Al50N50 glass, substitutional Zr on the Al site (Zr_{Al}), mean over sites by DFT (r2SCAN) (remark: the same calculation in HSE06 failed its lab check in oxides; a learned potential made the glass) => trap level Et − Ev (0/+1) 2.30 eV, trap level Et − Ev (-1/0) 2.56 eV, trap level Et − Ev (-1/+1) 2.43 eV
stannic sulfide (Fd-3m), substitutional F on the S site (F_{S}) by DD-RSH-CAM (remark: further charges may be stable) => trap level Et − Ev (-1/+1) 2.32 eV, trap depth Ec − Et (-1/+1) 0.19 eV